{"compound": "Hf5Sn3", "space_group": "P63/mcm", "method": "DFT-HSE06", "formation energy per atom [eV atom⁻¹]": -0.46}
{"compound": "TlPbInBr6", "space_group": "P-31c", "method": "r2SCAN+rVV10", "formation energy per atom [eV atom⁻¹]": -0.98}
{"compound": "SrEuAl3O7", "space_group": "Cmm2", "method": "DFT-r2SCAN", "formation energy per atom [eV atom⁻¹]": -3.29}
{"compound": "Ba2Au7Al", "space_group": "P-4m2", "method": "DFT-r2SCAN", "formation energy per atom [eV atom⁻¹]": -0.53}
{"compound": "RbMgPO4", "space_group": "Pnma", "method": "DFT-r2SCAN", "formation energy per atom [eV atom⁻¹]": -2.71}
{"compound": "Cs2AuPbF6", "space_group": "Fm-3m", "method": "TM", "formation energy per atom [eV atom⁻¹]": -2.14}
{"compound": "Li2GeS3", "space_group": "Imm2", "method": "DFT-HSE06", "formation energy per atom [eV atom⁻¹]": -0.98}
{"compound": "EuPd2P2", "space_group": "I4/mmm", "method": "DFT-r2SCAN", "formation energy per atom [eV atom⁻¹]": -0.98}
{"compound": "In3Al4AsP6", "space_group": "R3m", "method": "DFT-r2SCAN", "formation energy per atom [eV atom⁻¹]": -0.54}
{"compound": "LiNiBr4", "space_group": "P21/c", "method": "r2SCAN+U+rVV10", "formation energy per atom [eV atom⁻¹]": -0.79}
{"compound": "SrAg3Au", "space_group": "I4mm", "method": "DFT-r2SCAN", "formation energy per atom [eV atom⁻¹]": -0.29}
{"compound": "MgCuAu4Al2", "space_group": "R-3m", "method": "DFT-r2SCAN", "formation energy per atom [eV atom⁻¹]": -0.36}
{"compound": "monoclinic Ga2S3", "method": "PBE0", "formation energy per atom [eV atom⁻¹]": -0.80, "experiment": "formation enthalpy = -122.8 kcal/mol (298 K)"}
{"compound": "BaCaCdSb2", "space_group": "Cmc21", "method": "DFT-r2SCAN", "formation energy per atom [eV atom⁻¹]": -1.07}
{"compound": "NaLaNb2O6", "space_group": "P4/mmm", "method": "DFT-r2SCAN", "formation energy per atom [eV atom⁻¹]": -3.00}
{"compound": "Mg2TaPd8", "space_group": "C2/m", "method": "DFT-r2SCAN", "formation energy per atom [eV atom⁻¹]": -0.49}